[r2SCAN+rVV10 shifted to the HSE06 gap] C₁₀H₁₂I₄N₂Pb in No. 14: refractive index at 589 nm (at 38° from c) = 2.27, refractive index at 589 nm (along b) = 2.30, refractive index at 589 nm (at 38° from a) = 2.33
[r2SCAN shifted to the HSE06 gap] SrCPH₆I₃ in No. 6: refractive index at 589 nm (at 26° from c) = 1.83, refractive index at 589 nm (along b) = 1.85, refractive index at 589 nm (at 22° from a) = 1.86